DFT results

- Pb2V3O9 in P1: r²SCAN+U 2p orbital population per O atom (occupied states) 4.8, occupied O 2p band centre relative to the VBM -3.44 eV
- C11H11N3O2S in P-1: r²SCAN+rVV10 2p orbital population per N atom (occupied states) 3.8, occupied N 2p band centre relative to the VBM -4.27 eV, 3p orbital population per S atom (occupied states) 1.5, occupied S 3p band centre relative to the VBM -7.21 eV
- Tb3Co11B4 in P6/mmm: DFT-r2SCAN 5d orbital population per Tb atom (occupied states) 2.4, mean energy of the filled terbium 5d states measured from the Fermi level -2.88 eV, 3d orbital population per Co atom (occupied states) 7.8, mean energy of the filled cobalt 3d states measured from the Fermi level -2.46 eV, 2p orbital population per B atom (occupied states) 2.7, mean energy of the filled boron 2p states measured from the Fermi level -4.04 eV
- melilite-type Gd2Be2GeO7: DFT-r2SCAN 5d orbital population per Gd atom (occupied states) 1.1, occupied Gd 5d band centre relative to the VBM -2.24 eV, 4f orbital population per Gd atom (occupied states) 7.1, occupied Gd 4f band centre relative to the VBM -2.08 eV, 4s orbital population per Ge atom (occupied states) 0.5, occupied Ge 4s band centre relative to the VBM -7.16 eV
- Sr2Cu3SnGe4 in P-4m2: DFT-r2SCAN 4s orbital population per Ge atom (occupied states) 1.6, mean energy of the filled germanium 4s states measured from the Fermi level -8.56 eV, 4p orbital population per Ge atom (occupied states) 3.3, mean energy of the filled germanium 4p states measured from the Fermi level -3.02 eV
- 4H-SiC: DFT-r2SCAN 3p orbital population per Si atom (occupied states) 2.0, 2p orbital population per C atom (occupied states) 3.8, occupied C 2p band centre relative to the VBM -3.68 eV
- FeRh2Ir in Cmmm: DFT-r2SCAN 3d orbital population per Fe atom (occupied states) 6.4, mean energy of the filled iron 3d states measured from the Fermi level -3.69 eV, 4d orbital population per Rh atom (occupied states) 8.3, mean energy of the filled rhodium 4d states measured from the Fermi level -3.07 eV, 5d orbital population per Ir atom (occupied states) 7.9, mean energy of the filled iridium 5d states measured from the Fermi level -3.60 eV
- MgMnF4 in P21/c: r²SCAN+U 3d orbital population per Mn atom (occupied states) 5.1, occupied Mn 3d band centre relative to the VBM -1.62 eV, 2p orbital population per F atom (occupied states) 5.8, occupied F 2p band centre relative to the VBM -4.29 eV
- Sr3LaCo2O8 in Cm: r²SCAN+U 2p orbital population per O atom (occupied states) 5.1, occupied O 2p band centre relative to the VBM -2.31 eV
- YFe4B2 in Cmmm: DFT-r2SCAN 4d orbital population per Y atom (occupied states) 2.2, mean energy of the filled yttrium 4d states measured from the Fermi level -3.41 eV, 3d orbital population per Fe atom (occupied states) 6.7, mean energy of the filled iron 3d states measured from the Fermi level -2.73 eV, 2p orbital population per B atom (occupied states) 2.6, mean energy of the filled boron 2p states measured from the Fermi level -3.36 eV
- Ba8RhPdPt2 in Cmmm: DFT-r2SCAN 5p orbital population per Ba atom (occupied states) 6.0, mean energy of the filled barium 5p states measured from the Fermi level -13.94 eV, 4d orbital population per Rh atom (occupied states) 9.1, mean energy of the filled rhodium 4d states measured from the Fermi level -1.50 eV, 4d orbital population per Pd atom (occupied states) 9.7, mean energy of the filled palladium 4d states measured from the Fermi level -2.62 eV
- AgHBr in Fmmm: r²SCAN+rVV10 4d orbital population per Ag atom (occupied states) 9.9, occupied Ag 4d band centre relative to the VBM -2.59 eV, 1s orbital population per H atom (occupied states) 1.0, occupied H 1s band centre relative to the VBM -4.43 eV, 4p orbital population per Br atom (occupied states) 5.5, occupied Br 4p band centre relative to the VBM -2.27 eV
- NaCu3TiS4 in P-43m: DFT-r2SCAN 3d orbital population per Cu atom (occupied states) 9.7, occupied Cu 3d band centre relative to the VBM -1.89 eV, 3d orbital population per Ti atom (occupied states) 2.9, occupied Ti 3d band centre relative to the VBM -3.09 eV, 3p orbital population per S atom (occupied states) 4.9, occupied S 3p band centre relative to the VBM -3.67 eV
- LaCoRhSn2 in P4/nmm: DFT-r2SCAN 4d orbital population per Rh atom (occupied states) 8.4, mean energy of the filled rhodium 4d states measured from the Fermi level -2.48 eV, 5s orbital population per Sn atom (occupied states) 1.4, mean energy of the filled tin 5s states measured from the Fermi level -7.75 eV, 5p orbital population per Sn atom (occupied states) 2.7, mean energy of the filled tin 5p states measured from the Fermi level -2.96 eV
- NiV2Se4S2 in C2/m: r²SCAN+rVV10 3d orbital population per Ni atom (occupied states) 8.7, mean energy of the filled nickel 3d states measured from the Fermi level -2.13 eV, 3d orbital population per V atom (occupied states) 3.8, mean energy of the filled vanadium 3d states measured from the Fermi level -2.50 eV, 4p orbital population per Se atom (occupied states) 4.3, mean energy of the filled selenium 4p states measured from the Fermi level -3.35 eV
- ZrTiCo11 in Imm2: DFT-r2SCAN 4d orbital population per Zr atom (occupied states) 3.2, mean energy of the filled zirconium 4d states measured from the Fermi level -2.63 eV, 3d orbital population per Ti atom (occupied states) 3.0, mean energy of the filled titanium 3d states measured from the Fermi level -2.49 eV, 3d orbital population per Co atom (occupied states) 7.7, mean energy of the filled cobalt 3d states measured from the Fermi level -2.92 eV
- Zr2Mo3Co in R-3m: DFT-r2SCAN 4d orbital population per Zr atom (occupied states) 2.9, mean energy of the filled zirconium 4d states measured from the Fermi level -1.84 eV, 4d orbital population per Mo atom (occupied states) 5.3, mean energy of the filled molybdenum 4d states measured from the Fermi level -2.31 eV, 3d orbital population per Co atom (occupied states) 7.7, mean energy of the filled cobalt 3d states measured from the Fermi level -2.34 eV
- ScTi2NiIr2Al3 in Amm2: DFT-r2SCAN 3d orbital population per Sc atom (occupied states) 1.9, mean energy of the filled scandium 3d states measured from the Fermi level -2.33 eV, 3d orbital population per Ti atom (occupied states) 2.8, mean energy of the filled titanium 3d states measured from the Fermi level -2.18 eV, 3d orbital population per Ni atom (occupied states) 8.9, mean energy of the filled nickel 3d states measured from the Fermi level -2.26 eV
- AuAsAt in P-1: r²SCAN+rVV10 5d orbital population per Au atom (occupied states) 9.5, occupied Au 5d band centre relative to the VBM -4.52 eV, 4s orbital population per As atom (occupied states) 1.8, occupied As 4s band centre relative to the VBM -10.75 eV, 4p orbital population per As atom (occupied states) 3.3, occupied As 4p band centre relative to the VBM -3.60 eV
- Li2Rh2P in P4/mbm: DFT-r2SCAN 4d orbital population per Rh atom (occupied states) 8.4, mean energy of the filled rhodium 4d states measured from the Fermi level -2.94 eV, 3p orbital population per P atom (occupied states) 3.5, mean energy of the filled phosphorus 3p states measured from the Fermi level -5.13 eV
- MnFe5 in Cmmm: DFT-r2SCAN 3d orbital population per Mn atom (occupied states) 5.8, mean energy of the filled manganese 3d states measured from the Fermi level -1.98 eV, 3d orbital population per Fe atom (occupied states) 6.7, mean energy of the filled iron 3d states measured from the Fermi level -2.37 eV
- Ba6AgAu2P in R3: DFT-r2SCAN 3p orbital population per P atom (occupied states) 5.0, mean energy of the filled phosphorus 3p states measured from the Fermi level -1.91 eV
- LiSrBi in Pnma: r²SCAN+rVV10 6s orbital population per Bi atom (occupied states) 1.8, occupied Bi 6s band centre relative to the VBM -10.34 eV, 6p orbital population per Bi atom (occupied states) 4.9, occupied Bi 6p band centre relative to the VBM -1.81 eV
- BaPdSb2 in Cmcm: r²SCAN+rVV10 5p orbital population per Sb atom (occupied states) 3.8, mean energy of the filled antimony 5p states measured from the Fermi level -2.94 eV